Au2In3Ga (P-4m2) by r²SCAN -> NN Au–Ga separation 2.77 Å, NN Au–In separation 2.77 Å
half-Heusler MgPtSb (F-43m) by derived from the RPA on a second structure type (on r2SCAN's orbitals) -> absolute RPA energy difference relative to the ZrBeSi-type structure 298 meV per atom
cubic Lu2O3 (Ia-3) by r²SCAN -> average linear CTE at 100 K 2.2 ×10⁻⁶ K⁻¹, average linear CTE at 200 K 4.8 ×10⁻⁶ K⁻¹, average linear CTE at 300 K 6.2 ×10⁻⁶ K⁻¹, average linear CTE at 400 K 6.8 ×10⁻⁶ K⁻¹, average linear CTE at 500 K 7.2 ×10⁻⁶ K⁻¹, average linear CTE at 700 K 7.5 ×10⁻⁶ K⁻¹ [experimental value: linear thermal expansion coefficient 8.1 10⁻⁶/K (C-type rare earth, 298 to 933 K, approximate, common value for several rare-earth oxides)]
monoclinic ordered LiGaS1.5Te0.5 (C2) by MACE-MPA-0 (machine-learned potential) -> lowest zone-center optical phonon frequency (negative if imaginary) 76.19 cm^-1
trigonal Co5Al3 (P3m1) by r²SCAN (remark: doubtful) -> B_0 154 GPa
AlGaAs2(100) [zincblende (110)] with a ZrGeTe4(010) overlayer, lattice match 3 by r2SCAN+rVV10 with HSE06 band edges -> VBO (ZrGeTe4 relative to AlGaAs2) 0.353 eV, CBO (ZrGeTe4 relative to AlGaAs2) -0.759 eV
monoclinic MnInBr2Cl (P2_1/m) by r2SCAN+U+rVV10 -> number of electrons in occupied 3d states per Mn atom 5.2, VBM-referenced center of mass of the occupied Mn 3d partial DOS -3.48 eV, number of electrons in occupied 5s states per In atom 1.9, VBM-referenced center of mass of the occupied In 5s partial DOS -2.00 eV, number of electrons in occupied 5p states per In atom 0.8, number of electrons in occupied 4p states per Br atom 5.5
Ba3FeNb2O9 (C2/m) by r2SCAN+U -> theoretical density 6.37 g/cm3